DFT results

Q: What does r²SCAN+rVV10 give for the thallium copper tantalum sulfide Tl₃Cu₃Ta₂S₈ [C2, no. 5]?
A: The average electron effective mass is 0.97 m0.

Task: estimate the r²SCAN + SOC result for holes in Ag2HgGeTe2S2 [C2] (remark: The undoped crystal's own electrons and holes change the coefficient by 10 μV/K or more up to 10¹⁹ per cm³ at 600 K and up to 10²⁰ at 900 K, and the second set's often at heavier doping and lower temperature too. Those values, of which some even have their sign reversed, hang on the gap, and on giving electrons and holes the same relaxation time. r2SCAN usually makes a gap too narrow. HSE06 gives these bands a gap of 0.75 eV).
Answer: thermoelectric power (TEP) at 300 K with doping of 1e+18 per cubic centimetre 428 uV/K, thermoelectric power (TEP) at 300 K with doping of 1e+19 per cubic centimetre 251 uV/K, thermoelectric power (TEP) at 300 K with doping of 1e+20 per cubic centimetre 156 uV/K and thermoelectric power (TEP) at 300 K with doping of 1e+21 per cubic centimetre 77 uV/K